At the r²SCAN with HSE06 band edges level, Sb on Sn's site in Cu6SnWS8 (F-43m) shows a ZPL position for hole capture by a center of charge 0 of 0.98 eV, a reorganisation energy λ for hole capture by a centre of charge 0 of 0.24 eV, an average phonon energy for hole capture in charge state 0 of 30 meV, a lower limit of the Huang-Rhys parameter for hole capture at q = 0 of 7.9, a classical hole capture barrier from the configuration coordinate diagram (initial charge 0) of 0.59 eV and a PL peak position for radiative hole capture by the 0 charge state of 0.75 eV.

According to HSE06, the As self-interstitial in CaCuAs (P6<sub>3</sub>/mmc) (remark: further charges may be stable) has an acceptor ionization energy (−/0) of 0.00 eV and a (−/0) acceptor level below the conduction band of 0.52 eV.

According to HSE06 + spin-orbit coupling, electrons in Cs<sub>6</sub>OCl<sub>4</sub> (R-3c) has a maximum power factor per unit relaxation time (PF/τ) at room temperature of 2.6 ×10¹⁰ W/(m K² s), a maximum power factor per unit relaxation time (PF/τ) at 600 K of 7.1 ×10¹⁰ W/(m K² s) and a maximum power factor per unit relaxation time (PF/τ) at 900 K of 13 ×10¹⁰ W/(m K² s).

According to r2SCAN, the (010) surface of CaMg2Ag (Cmcm) (ending in Ca over 2 Mg) has a scalar surface stress ½ Tr f (positive if tensile) of 0.3 N/m.

According to r²SCAN+rVV10, monolayer PtTe<sub>2</sub> contacted by TaN(100) (remark: the sheet didn't stay whole) has an interfacial separation d<sub>int</sub> of 2.81 angstrom, a contact work function of 3.147 eV and a ΔE<sub>vac</sub> on adding the sheet of 1.372 eV.

According to r2SCAN, ErNi2Si2 (I4/mmm) has an Er 5d partial density of states at the Fermi level per eV per Er atom of 0.65, a Ni 3d partial density of states at the Fermi level per eV per Ni atom of 0.73 and a Si 3p partial density of states at the Fermi level per eV per Si atom of 0.32.

According to r2SCAN, Dy<sub>3</sub>Cu<sub>3</sub>Sb<sub>4</sub> (I-43d) has a density of states effective mass for electrons of 0.41 m₀, a conduction-band effective DOS at room temperature of 6.5e+18 cm⁻³, a spacing of the two lowest CBs of 0.00 eV, a m<sub>h</sub> of 0.89 m₀, a hole density-of-states effective mass of 4.0 m₀ and an effective density of states at the valence band edge at room temperature of 2e+20 cm⁻³.

At the r2SCAN level, Na<sub>2</sub>Ti<sub>2</sub>Sb<sub>2</sub>O (103) (I4/mmm) (terminated by a half-occupied layer of Ti over Na) shows a WF of 3.18 eV.

According to PET-MAD-S 1.6 (machine-learned potential), AgAu<sub>5</sub>In<sub>2</sub> (I4/mmm) has a minimum optical phonon frequency ω<sub>min</sub> at the Γ point (imaginary modes negative) of 25.47 cm-1.

At the r2SCAN level, Ra<sub>2</sub>SrTi<sub>3</sub>O<sub>9</sub> (Cmm2) shows an electron effective mass m* of 0.75 m₀.

According to r2SCAN, zeta-dimanganese nitride has a largest sphere-integrated spin magnetic moment of 3.20 Bohr magnetons and a ΔE (lowest non-altermagnetic order minus lowest altermagnetic order) of -36 meV per magnetic atom. In the lab, Mn2N (Pbcn) shows an ordered moment of 1.4 μB (ξ-Fe2N type, for Mn, 230 K, neutron diffraction).

According to r²SCAN+rVV10, P (P-3m1) (at 300 K) has a median group velocity v<sub>g</sub> of the heat carriers in the most thermally resistive direction of 1.9 km/s and a median lifetime of the phonons responsible for heat conduction along the hardest heat-flow direction of 67 ps.